DFT results

Within DFT (r2SCAN), BaLaMg2In2 (space group P-3m1, #164) is found to have an imaginary dielectric function ε2 (interband only) at 0.5 eV of 17, an imaginary dielectric function ε2 (interband only) at 0.75 eV of 21, an imaginary dielectric function ε2 (interband only) at 1 eV of 26, an imaginary dielectric function ε2 (interband only) at 1.25 eV of 21, an imaginary dielectric function ε2 (interband only) at 1.5 eV of 25 and an imaginary dielectric function ε2 (interband only) at 2 eV of 21.
Within r2SCAN+rVV10, Rb5Ce2GdS8 (space group C2/m, #12) is found to have a bulk modulus B0 of 39 GPa.
Within vdW-DF, Fe_Si in ditantalum silicide (space group I4/mcm, #140) (1 in 8) (remark: doubtful: it includes the strain energy of another functional's geometry) is found to have a ΔE_sub of 0.2 eV.
Within r2SCAN+rVV10, aluminium oxychloride (space group Pmmn, #59) (at 300 K) is found to have an a-axis phonon thermal conductivity κph of 32 W m-1 K-1, a κL,b of 26 W m-1 K-1 and a lattice thermal conductivity along the c axis of 3.6 W m-1 K-1.
N_i in 2H-aluminum nitride was studied in PBE0, where its (+3/+2) level relative to the valence band maximum equals 0.47 eV, its (+2/+1) level relative to the valence band maximum equals 0.89 eV, its (+1/0) level relative to the valence band maximum equals 2.60 eV, its (0/−1) level relative to the valence band maximum equals 3.09 eV and its (−1/−3) level relative to the valence band maximum equals 5.40 eV.
Within SevenNet-l3i5 (machine-learned potential), Mn5CoPt2 (space group I4/mmm) is found to have a volume per atom of 12 A^3/atom.
Within r2SCAN+rVV10 with HSE06 band edges, monolayer α-In2Se3 (octahedral In down) on HfTe2 (remark: this method failed a lab check: a barrier's change between two contacts, against spectra) is found to have an electron Schottky barrier of -0.133 eV and a hole Schottky barrier of 1.671 eV.
Within DFT (r2SCAN), NaCa3CoO6 (space group C2/c, #15) is found to have a maximum local moment m_max of 1.41 μB, a μ0M of 0.18 T and an E(lowest non-FM order) − E(FM) of 1 meV per magnetic atom.
Within DFT (r2SCAN), Ge7Si9 (space group P1, #1) is found to have a C45 of 0.0 GPa, a C46 of 0.0 GPa and a C56 of 0.1 GPa.
Within DFT (r2SCAN), YMoB4 (space group Pbam) is found to have an E_f of -0.7 eV/atom.
Within hybrid DFT (HSE06), Ti3Sn (space group Pm-3m, #221) is found to have a calculated band gap of 0.0 eV.
Within r2SCAN+rVV10, SnIr2O6 (space group P42/mnm, #136) is found to have a total magnetic moment per atom of 0.0 μB/atom.
Within B3LYP, halite (sodium chloride) (on the r2SCAN structure) is found to have a calculated band gap of 6.9 eV. In the lab, it shows a band gap of 8.97 eV.
MgNiGa6 (space group R-3m, #166) was studied in DFT (r2SCAN), where its imaginary dielectric function ε2 (interband only) at 3 eV equals 17 and its imaginary dielectric function ε2 (interband only) at 5 eV equals 4.2.
SrCa2CuF8 (space group P-1) (at 300 K) was studied in DFT (r2SCAN), where its lattice thermal conductivity κL of an individual 100 nm crystallite along the a axis equals 1.5 W m-1 K-1, its single-grain lattice thermal conductivity κl (b axis, 100 nm grain) equals 1.6 W m-1 K-1 and its lattice thermal conductivity along the c axis within a single 100 nm grain equals 1.6 W m-1 K-1.
Tl2MoO2F4 (space group Ama2, #40) was studied in hybrid DFT (HSE06), where its calculated band gap equals 4.2 eV.
Within r2SCAN with HSE06 band edges, In_Cu in Cu2InAlSe4 (space group I-4, #82) (site 2c at 0 0.5 0.25, in the growth that favours it most) is found to have a ΔEf(q = +2) with the Fermi energy at the VBM of -0.56 eV and a ΔEf(q = 0) with the Fermi energy at the VBM of 1.86 eV.
Within hybrid DFT (HSE06), HgPoCl (space group C2/m, #12) is found to have a calculated band gap of 0.7 eV.
silver aluminium sulfide (space group R-3m, #166) was studied in DFT (r2SCAN), where its a-axis length equals 3.525 angstrom, its cell length c equals 21.83 angstrom, its theoretical density equals 4.219 g/cm³, its average nearest-neighbor distance equals 2.369 angstrom and its minimum nearest-neighbour distance for Ag equals 2.356 angstrom. As measured, AgAlS2 (chalcopyrite, I-42d) has a density of 3.94 g/cm³.
GdMnTiSn2 (space group I-4m2, #119) was studied in DFT-PBEsol (remark: not the ground state; doubtful), where its total magnetic moment per atom equals 1.7 μB/atom.
Within DFT (r2SCAN), CaMg2Te3 (space group Cmc21, #36) is found to have a total magnetic moment per atom of 0.0 μB/atom.
Within DFT (r2SCAN), the (100) surface of Ni19Ge12 (space group C2) (ending in Ni6Ge3 over Ge) is found to have a directionally averaged tensile surface stress of 2.4 N/m.
Within r2SCAN+rVV10, Sr3IrSb3 (space group C2/m, #12) is found to have a DOS at EF with SOC of 0.45 per eV per atom.
Within DFT (r2SCAN), HfTaSi2As2 (space group P4mm, #99) (remark: metallic, and in good metals electrons carry most of the heat) is found to have a bulk-to-shear modulus ratio of 1.54, a longitudinal elastic wave velocity (vl) of 5.48 km s⁻¹, a transverse sound velocity of 3.23 km s⁻¹, a Debye-averaged speed of sound of 3.58 km s⁻¹, a Debye temperature TD of 416 K and a minimum lattice thermal conductivity of 1.0 W m-1 K-1.